DFT results

| compound | space group | functional | result |
|---|---|---|---|
| ordered Al0.25In0.25Ga0.5P0.75As0.25 | #8 | DFT-HSE06 | cell volume V 356.0 Å³; number of atoms in the cell 16; volume per atom 22.25 Å³ |
| Ga4AsP2Bi | #111 | DFT-PBEsol | cell volume V (Z = 1) 186.7 Å³ |
| In2Ga3P4As | Imm2 | GFN1-xTB (tight binding) | cell volume V (20 atoms) 475.5 Å³ |
| NaGdTiGeO6 | #7 | r²SCANh | cell volume V (Z = 2) 211.6 Å³; volume per atom 10.58 Å³ |
| titanium(IV) carbonate | #14 | DFT-HSE06 | cell volume V 223.0 Å³; number of atoms in the cell 18 |
| Na2CdO2 | #5 | DFT-HSE06 | cell volume V 287.0 Å³; number of formula units Z 4 |
| CaBi2SnO6 | #148 | MACE-MPA-0+D3(BJ) (machine-learned potential) | cell volume V (hexagonal axes) 453.9 Å³; number of atoms in the cell 30 |
| Pb2IrO3 | #71 | DFT-HSE06 | cell volume V 189.1 Å³; number of formula units Z 2 |
| InGaPAs | #160 | PET-MAD-S 1.6 (machine-learned potential) | cell volume V (hexagonal axes) 291.3 Å³; number of formula units Z 3 |
| Ag2CuSn | #25 | PW91 | cell volume V (Z = 2) 144.2 Å³; volume per atom 18.03 Å³ |
| YGe2TaO8 | I-4m2 | vdW-DF-cx | cell volume V (Z = 2) 289.9 Å³ |
| YGa3O6 | P21/c | r²SCAN+rVV10 | cell volume V (Z = 8) 840.8 Å³ |
| Sr2NiCu3Ge4 | #115 | DFT-r2SCAN | cell volume V (10 atoms) 181.6 Å³ |
| CuSnO2 | I4mm | DFT (LDA) | cell volume V 118.9 Å³; number of formula units Z 2; volume per atom 14.86 Å³ |
| Mg2Zn3S4Te | R3m | DFT-PBEsol | cell volume V (hexagonal axes) 666.9 Å³; number of formula units Z 3 |
| La4As2O4S5 | #1 | DFT-r2SCAN | cell volume V 315.9 Å³; number of atoms in the cell 15 |
| Ge2Bi2S5 | #8 | DFT-PBEsol | cell volume V (18 atoms) 431.8 Å³; volume per atom 23.99 Å³ |
| NiSn8 | #189 | DFT-HSE06 | cell volume V (Z = 1) 227.8 Å³ |
| WMo7N8 | P3m1 | DFT-PBE | cell volume V 161.9 Å³; number of formula units Z 1 |
| TiTa3Mn4 | #123 | DFT-r2SCAN | cell volume V 111.0 Å³; number of formula units Z 1 |
| InNbBr5 | #74 | DFT-PBEsol | cell volume V 1028 Å³; number of atoms in the cell 28 |
| Bi3InSe6 | #36 | DFT-r2SCAN | cell volume V (40 atoms) 1163 Å³; volume per atom 29.07 Å³ |
| Mg3BiAs2P | #62 | r²SCAN+rVV10 | cell volume V (Z = 4) 696.9 Å³; volume per atom 24.89 Å³ |
| V12Fe5B2 | #65 | DFT-r2SCAN | cell volume V 458.7 Å³; number of atoms in the cell 38 |